Simulation summary

At the DFT-r2SCAN level, Li2PdC2 (P-3m1) shows a cell volume V (5 atoms) of 65.60 Å³.

At the DFT-r2SCAN level, Sc6S5 (#12) shows a cell volume V of 410.7 Å³ and a number of formula units Z of 2.

According to vdW-DF3-opt2, H4B2O4 (#14) has a cell volume V of 344.8 Å³ and a number of formula units Z of 4.

According to DFT-PBEsol, PtCu (#123) has a cell volume V (2 atoms) of 26.53 Å³.

At the DFT-r2SCAN level, Ni9ZrSc2 (#166) shows a cell volume V (hexagonal axes) of 463.7 Å³, a number of formula units Z of 3 and a volume per atom of 12.88 Å³.

At the DFT-HSE06 level, GaCuBeS3 (#8) shows a cell volume V of 207.4 Å³ and a number of atoms in the cell of 12.

At the DFT-HSE06 level, TaPt3 (Fm-3m) shows a cell volume V of 253.2 Å³, a number of atoms in the cell of 16 and a volume per atom of 15.82 Å³.

According to DFT-PBEsol, Li2KAs (#166) has a cell volume V (hexagonal axes, 12 atoms) of 278.7 Å³.

According to r2SCAN+U+rVV10, RuCrSbO7 (#1) has a cell volume V (80 atoms) of 919.2 Å³ and a volume per atom of 11.49 Å³.

According to r2SCAN+SOC, Sn3PdCa2 (#8) has a cell volume V of 304.7 Å³ and a number of atoms in the cell of 12.

At the PET-OMAD-S (machine-learned potential) level, HgAg2SiSeTe3 (#1) shows a cell volume V (Z = 2) of 464.0 Å³ and a volume per atom of 29.00 Å³.

According to DFT-r2SCAN, Mg3La3IrPd2 (P-62m) has a cell volume V of 212.8 Å³, a number of formula units Z of 1 and a volume per atom of 23.64 Å³.

According to DFT (LDA), rocksalt BaSe has a cell volume V of 273.5 Å³ and a number of atoms in the cell of 8.

At the PET-OMat-S (machine-learned potential) level, NiCo2Fe (#160) shows a cell volume V (hexagonal axes, 12 atoms) of 132.4 Å³ and a volume per atom of 11.03 Å³.

At the DFT-r2SCAN level, K2TeCl4I2 (#87) shows a cell volume V of 624.5 Å³, a number of formula units Z of 2 and a volume per atom of 34.69 Å³.

At the DFT-HSE06 level, Cs2CuAuO4 (Amm2) shows a cell volume V of 378.8 Å³ and a number of formula units Z of 2.

At the DFT-HSE06 level, Ni6VTa (#65) shows a cell volume V (Z = 2) of 182.1 Å³.

According to r2SCAN+rVV10, Bi5MgTh3 (#193) has a cell volume V (Z = 2) of 528.1 Å³.

According to DFT-r2SCAN, Ba2NiRhIn4 (Amm2) has a cell volume V (16 atoms) of 416.8 Å³ and a volume per atom of 26.05 Å³.

According to PET-OMAD-S (machine-learned potential), WTeO6 (P4mm) has a cell volume V of 114.2 Å³ and a number of formula units Z of 1.

At the MS-B86bl level, Ag3Ga2 (P-3m1) shows a cell volume V (Z = 1) of 90.45 Å³.

At the PET-MAD-S 1.6 (machine-learned potential) level, WN (#186) shows a cell volume V (Z = 2) of 47.38 Å³.

According to DFT (LDA), GaMnIrFe (#216) (remark: doubtful) has a cell volume V (Z = 4) of 192.2 Å³.

At the DFT-PBEsol level, AuAgCs2Cl4F2 (#69) shows a cell volume V of 1040 Å³ and a number of formula units Z of 4.

According to PET-OMat-S (machine-learned potential), InKTe2 (#119) has a cell volume V of 304.1 Å³ and a number of atoms in the cell of 8.

At the r2SCAN+U level, MnNa2CsO4 (#121) shows a cell volume V (16 atoms) of 264.0 Å³ and a volume per atom of 16.50 Å³.

At the rev-vdW-DF2 level, MoNb2ZrS8 (#8) shows a cell volume V (24 atoms) of 470.5 Å³ and a volume per atom of 19.60 Å³.

According to DFT-r2SCAN, CrAgS2 (#160) has a cell volume V (hexagonal axes) of 219.8 Å³ and a number of atoms in the cell of 12.

According to r2SCAN+rVV10, Bi2Pu (#63) has a cell volume V (12 atoms) of 354.7 Å³ and a volume per atom of 29.56 Å³.

According to DFT-PBEsol, Ir3Se8 (R-3) has a cell volume V (hexagonal axes, 33 atoms) of 633.4 Å³.

At the PET-OMat-S (machine-learned potential) level, InLa4Te2S (#139) shows a cell volume V of 518.2 Å³ and a number of formula units Z of 2.

According to PET-OMAD-S (machine-learned potential), AuIn2Sn2 (I4mm) has a cell volume V of 238.0 Å³ and a number of atoms in the cell of 10.